First-principles data

r2SCAN+rVV10 predicts that rhombohedral Ba$_{8}$SrSb$_{6}$ [R$\bar{3}$, #148] has a C$_{15}$ of -3.9 GPa. r²SCAN predicts that tetragonal Rb$_{2}$BaPt$_{2}$(CN)$_{8}$ [P4/mmm, #123] has a C$_{11}$ of 51.1 GPa, a C$_{12}$ of 35.6 GPa, a C$_{13}$ of 10.9 GPa, a C$_{33}$ of 23.1 GPa, a C$_{44}$ of 4.2 GPa and a C$_{66}$ of 18.6 GPa.